Calculated properties

Fd-3m MgAl2O4(100) on Fm-3m VN(100) was studied in r²SCAN+rVV10 (remark: an idealized interface; this method failed its lab check), where its inverse interface capacitance 1/C_i (ions relaxed) equals 0.3 m²/F and its ΔEOT in the static (relaxed-ion) limit equals 0.1 Å.